Computed values

compound, space group, method, result
SnAu₈, I4/mmm, SevenNet-l3i5 (machine-learned potential), volume of the unit cell 338.0 Å³; number of formula units Z 2
VNb₄TaN₆, P-6, r2SCAN, unit cell volume (Z = 1) 133.1 Å³
AlCoBO₄, Pnma, r2SCAN+U, cell volume V (Z = 4) 246.7 Å³; volume per atom 8.810 Å³
InAg, C2/m, revPBE, unit cell volume 89.70 Å³; number of formula units Z 2; volume per atom 22.43 Å³
Ni₂MnFe₂, I4mm, PET-OMat-S (machine-learned potential), cell volume V (10 atoms) 113.1 Å³
InYbCsTe₃, Cmcm, r2SCAN+rVV10, cell volume V 918.5 Å³; number of atoms in the cell 24
beryllium selenate (BeSeO₄), I-4, r2SCAN, unit cell volume (12 atoms) 154.4 Å³; volume per atom 12.86 Å³
InSc₃N₄, I4/mmm, r2SCAN, cell volume 188.6 Å³; number of formula units Z 2
LaCu2GeSi, I4mm, WC, unit cell volume 171.0 Å³; number of atoms in the cell 10
TiGe₃, Pmma, r2SCAN, volume of the unit cell 1412 Å³; number of atoms in the cell 80
Ni₂ZrMg, Fm-3m, vdW-DF2, unit cell volume 253.0 Å³; number of atoms in the cell 16
AsP₃Nb₄O₁₆, P1, SevenNet-0 (machine-learned potential), volume of the conventional unit cell (Z = 1) 333.6 Å³; volume per atom 13.90 Å³
In2AuSb3, P-3m1, PBEsol, unit cell volume 155.9 Å³; number of formula units Z 1
PtPd₂K₂Te₄, C2/m, HSE06, cell volume (Z = 2) 568.3 Å³
PdPt₂Ni₂Ru, I4mm, PET-OMat-S (machine-learned potential), unit cell volume (Z = 4) 328.9 Å³
LaSbTe, P4/nmm, r2SCAN+rVV10, cell volume V 186.7 Å³; number of atoms in the cell 6; volume per atom 31.12 Å³